* Ga2AsBi (P-4m2): PET-OMat-S (machine-learned potential) (remark: doubtful: it relaxed to a cell whose proportions differ from the given one's by over 8%) unit cell volume (4 atoms) 93.00 Å³
* tetragonal CrSi2 (chromium disilicide) (P4/mmm, No. 123): r²SCAN (remark: not the ground state) unit cell volume 40.64 Å³, number of formula units Z 1
* tetragonal Ca2CdSe2F2 (P-4m2, No. 115): r²SCAN unit cell volume (Z = 1) 139.7 Å³
* monoclinic BaZr(AsO4)2 (C2/m, No. 12): r²SCAN unit cell volume (24 atoms) 385.0 Å³, volume per atom 16.04 Å³
* fcc elemental rhodium: GGA-PBE unit cell volume (4 atoms) 56.15 Å³
* NaCl-type terbium(III) nitride: GGA-PBE unit cell volume 118.2 Å³, number of atoms in the cell 8
* hexagonal ScB (scandium monoboride) (P-6m2, No. 187): r²SCAN unit cell volume 1083 Å³, number of atoms in the cell 80
* hexagonal ZrTi3B8 (P6/mmm, No. 191): r²SCAN unit cell volume 107.4 Å³, number of formula units Z 1
* orthorhombic FrCuCl3 (C2221, No. 20): r²SCAN+rVV10 unit cell volume 1069 Å³, number of atoms in the cell 40, volume per atom 26.73 Å³
* tetragonal CeIrSi3 (I4mm, No. 107): r²SCAN unit cell volume 176.4 Å³, number of atoms in the cell 10, volume per atom 17.64 Å³
* orthorhombic MgSO4 (anhydrous magnesium sulfate) (Pmn21, No. 31): r²SCAN unit cell volume 127.0 Å³, number of atoms in the cell 12, volume per atom 10.58 Å³
* orthorhombic YAlTe3 (Cmc21, No. 36): HSE06+D3 unit cell volume 643.6 Å³, number of atoms in the cell 20
* cubic VMoF6 (Fm-3m, No. 225): r²SCAN+U unit cell volume (Z = 4) 508.2 Å³
* bcc wolfram: SCAN unit cell volume 31.16 Å³, number of atoms in the cell 2
* orthorhombic AgHSe (Aem2, No. 39): rVV10 unit cell volume 248.5 Å³, number of formula units Z 4, volume per atom 20.71 Å³
* rhombohedral NiPd2AuAl4 (R-3m, No. 166): r²SCAN unit cell volume (hexagonal axes, 24 atoms) 337.9 Å³